Q: What does r2SCAN give for Ca2NH (space group R-3m)?
A: The conventional cell volume (hexagonal axes) is 191.5 Å³ and the number of atoms in the cell is 12.

Q: What does r2SCAN+rVV10 give for TiNb2WSe8 (space group Pmm2)?
A: The unit cell volume (12 atoms) is 263.9 Å³.

Task: estimate the TPSS result for TiWAl2 (space group Pmmm).
Answer: cell volume V (4 atoms) 61.89 Å³ and volume per atom 15.47 Å³

Task: estimate the MS-B86bl result for ZnAl5 (space group P-1).
Answer: conventional cell volume (Z = 1) 97.28 Å³ and volume per atom 16.21 Å³

Q: What does PBEsol give for GaCrP (space group P-62m)?
A: The unit cell volume (Z = 3) is 114.9 Å³ and the volume per atom is 12.76 Å³.

Q: What does r2SCAN+U give for VF2 (space group Pbcn)?
A: The cell volume (24 atoms) is 296.4 Å³.

Task: estimate the SevenNet-0 (machine-learned potential) result for Mn3AlC (space group Pm-3m).
Answer: unit cell volume (Z = 1) 55.21 Å³

Q: What does r2SCAN+rVV10 give for SiSe (space group C2)?
A: The unit-cell volume (Z = 32) is 1493 Å³.

Q: What does PET-OMat-S (machine-learned potential) give for NaCuBr2 (space group R-3m)?
A: The conventional cell volume (hexagonal axes, Z = 3) is 276.1 Å³ and the volume per atom is 23.01 Å³.

Task: estimate the LDA result for Sr2Ti2Bi2OF2 (space group I4/mmm).
Answer: unit-cell volume 347.2 Å³ and number of atoms in the cell 18

Task: estimate the LDA result for Nb2SnSSe5 (space group P3m1).
Answer: cell volume V 195.1 Å³ and number of formula units Z 1

Task: estimate the PET-OMAD-S (machine-learned potential) result for AlIn (space group P4/mmm).
Answer: cell volume 42.24 Å³ and number of atoms in the cell 2

Q: What does MS0 give for LiCuAl2S4 (space group I-4)?
A: The unit cell volume (Z = 2) is 302.2 Å³.

Q: What does PBE give for PdSe (space group P63/mmc)?
A: The volume of the unit cell (4 atoms) is 75.06 Å³ and the volume per atom is 18.77 Å³.

Task: estimate the r2SCAN+rVV10 result for Cs2AgPSe4 (space group C2).
Answer: volume of the unit cell (16 atoms) 531.2 Å³ and volume per atom 33.20 Å³

Q: What does GAM give for InAlAsSb (space group P2221)?
A: The volume of the unit cell is 246.1 Å³ and the number of formula units Z is 2.

Task: estimate the r2SCAN result for Sn3SeS2 (space group Ama2).
Answer: unit cell volume 641.5 Å³ and number of formula units Z 4

Q: What does PBEsol give for ScGe3 (space group Cmcm)?
A: The conventional cell volume (Z = 4) is 287.2 Å³.

Q: What does r2SCAN give for SrTiF5 (space group C2/c)?
A: The cell volume (28 atoms) is 462.6 Å³.

Task: estimate the PBEsol result for Na4Zn2TiSnS2Se6 (space group Cm).
Answer: volume of the unit cell 777.3 Å³, number of formula units Z 2 and volume per atom 24.29 Å³

Q: What does OFR2 give for InRu2Al3 (space group P4/mmm)?
A: The unit cell volume (6 atoms) is 89.93 Å³.

Q: What does PBE give for beta-PrZnPO (space group R-3m)?
A: The volume of the conventional unit cell (hexagonal axes, 24 atoms) is 441.6 Å³ and the volume per atom is 18.40 Å³.

Q: What does HSE06 give for ScGe2NbO8 (space group I-4)?
A: The volume of the conventional unit cell (24 atoms) is 238.8 Å³ and the volume per atom is 9.948 Å³.

Task: estimate the GFN1-xTB (tight binding) result for hcp Pd (space group P6_3/mmc).
Answer: volume of the conventional unit cell 31.75 Å³ and number of atoms in the cell 2